{"compound": "NpPtSr₂O₆", "space_group": "C2/m, No. 12", "method": "r2SCAN", "first-neighbor distance r(Np–O) [Å]": 1.95, "first-neighbor distance r(Pt–O) [Å]": 2.01, "first-neighbor distance r(Sr–O) [Å]": 2.45}